{"formula": "Sc2SiGeSe6", "sg": "R3", "case": "-4.5% biaxial strain in the (0001) plane", "xc": "HSE06+D3(BJ)", "lowest Γ-point phonon frequency excluding acoustic modes (imaginary reported as negative) [cm^-1]": 95.05}
{"formula": "Sn2O(PO4)2", "sg": "Pnma, No. 62", "xc": "r2SCAN", "E_hull [meV/atom]": 74, "E_coh per atom [eV per atom]": 5.07, "density ρ [g cm⁻³]": 3.98, "formation enthalpy with spin-orbit coupling [eV per atom]": -2.075}
{"formula": "Zr2Zn3", "sg": "P4/mbm", "xc": "r2SCAN", "unscreened Drude plasma energy [eV]": 1.99, "minimum unscreened plasma energy over polarizations [eV]": 1.72, "lowest plasmon energy ħω_pl [eV]": 14.84, "plasmonic quality factor −ε1/ε2 at 633 nm": 0.08, "percentage of solar radiation absorbed by an opaque slab [%]": 41, "luminous transmittance T_lum for a 10 nm thin film [%]": 20}
{"formula": "HfSbSe4", "sg": "C2/m, No. 12", "case": "freestanding sheet, 4-layer", "xc": "r2SCAN-L", "density of states within about 0.2 eV of the Fermi energy [states/eV per atom]": 0.340}